Computed values

According to DFT (r2SCAN), hexagonal Mg$_{3}$Pd in P6$_{3}$/mmc has a unit cell volume of 155.2 Å³ and a number of atoms in the cell of 8.
According to optB88-vdW, monoclinic TaWS$_{4}$ in Cm has a cell volume V (12 atoms) of 225.8 Å³.
According to PBE+D3(BJ), PbSb4Te7 in P-3m1 has a volume of the conventional unit cell of 382.0 Å³ and a number of formula units Z of 1.
At the DFT (r2SCAN) level, Co6IrPd in Fm-3m shows a conventional cell volume of 385.6 Å³ and a number of atoms in the cell of 32.